Na2MnSnS4 (I-4) / LDA / net spin moment: 0.00 μB per atom
La5Ga3 (P4/ncc) / r2SCAN / net spin moment: 0.13 μB per atom
LaMnGe2 (Cmcm) / r2SCAN / net spin moment: 0.00 μB per atom
Ti3Fe8Sn (R3m) / r2SCAN / net spin moment: 1.28 μB per atom